Crystal  Symmetry  Theory  Interband ε2 (0.5 eV)  Interband ε2 (0.75 eV)  Interband ε2 (1 eV)  Interband ε2 (1.25 eV)  Interband ε2 (1.5 eV)  Interband ε2 (2 eV)
Sr2RhAuC  P4/mmm, #123  r²SCAN  5.8  7.8  7.1  9.2  11  14